First-principles data

With DFT-r2SCAN, we obtain for GdTe<sub>2</sub> (gadolinium ditelluride) in P4/nmm (remark: the magnetic order is undecided) a magnetic moment per formula unit of 0.00 μB.
Calculations on Cs2Pt3Se4 in Fmmm with r²SCAN+rVV10 yield a magnetic moment per formula unit of 0.00 μB.
Calculations on Ga<sub>2</sub>Sc in P6/mmm with DFT-r2SCAN yield a magnetic moment per formula unit of 0.00 μB.
With DFT-r2SCAN, we obtain for AlGaSb<sub>2</sub> in I-42d a magnetic moment per formula unit of 0.00 μB.
Calculations on NiCo<sub>5</sub>Ir in Cmcm with DFT-PBEsol (remark: another spin order may be lower) yield a magnetic moment per formula unit of 8.11 μB.
With r²SCAN+rVV10, we obtain for Bi<sub>2</sub>O<sub>5</sub>Se in Cm a magnetic moment per formula unit of 0.00 μB.
Calculations on Ca2B2O5 in P-1 with DFT-r2SCAN yield a magnetic moment per formula unit of 0.00 μB.
Calculations on Cr<sub>3</sub>CN<sub>2</sub> in R-3m with DFT-PBE yield a magnetic moment per formula unit of 0.00 μB.
Calculations on Eu<sub>2</sub>MgBSi<sub>2</sub> in Fddd with PBE+U (remark: another spin order may be lower) yield a magnetic moment per formula unit of 14.35 μB.
With vdW-DF-cx, we obtain for HfBi<sub>2</sub>O<sub>4</sub>Se in P4/mmm a magnetic moment per formula unit of 0.00 μB.
With WC, we obtain for Fe2AlCd11 in Cm (remark: another spin order may be lower) a magnetic moment per formula unit of 4.22 μB.
Calculations on MoCr<sub>5</sub>Sc<sub>4</sub>O<sub>24</sub> in P2<sub>1</sub>2<sub>1</sub>2 with r²SCAN+rVV10 yield a magnetic moment per formula unit of 0.00 μB.